Calculated properties

CaYC (space group No. 160) by r²SCAN+rVV10 => magnetic moment 0.00 μB per formula unit